{"compound": "Ag3 Al1 Au4", "space_group": "P4/mmm, No. 123", "method": "DFT (PBEsol)", "enthalpy of formation [eV atom⁻¹]": -0.15}
{"compound": "Se3 Si1 Y1", "space_group": "P2_1/c, No. 14", "method": "r2SCAN meta-GGA", "average LO phonon energy [meV]": 23}